Q: What does r²SCAN give for LaScAu4Zn2 [R-3m, no. 166]?
A: The hyperbolic spectral bandwidth Δ(ħω) is 0.00 eV and the avg. Im ε_inter for λ from 800 to 2500 nm is 41.

Q: What does r²SCAN give for HoCd3 [Cmcm, no. 63]?
A: The hyperbolic spectral bandwidth Δ(ħω) is 0.00 eV and the avg. Im ε_inter for λ from 800 to 2500 nm is 37.

Task: estimate the r²SCAN result for BaMgIn11 [C2/m, no. 12].
Answer: hyperbolic spectral bandwidth Δ(ħω) 0.00 eV and avg. Im ε_inter for λ from 800 to 2500 nm 87

Task: estimate the r²SCAN result for CoAuSb2 [P-3m1, no. 164].
Answer: hyperbolic spectral bandwidth Δ(ħω) 0.00 eV and avg. Im ε_inter for λ from 800 to 2500 nm 31